r²SCAN+rVV10 predicts that BiSn2Sr2 (space group P4/mbm) has a states at the Fermi level of 0.26 per eV per atom.